Computed values

compound & symmetry & method & net magnetic moment μ [μ_B/atom] \\
\hline
Rb$_{2}$CdNiF$_{6}$ & Fm$\bar{3}$m & r2SCAN+U & 0.00 \\
HfO$_{2}$ & P2$_{1}$/c & r2SCANh & 0.00 \\